MgHgTe2 (Amm2) by GGA-PBEsol → volume of the unit cell 532.0 Å³, number of formula units Z 4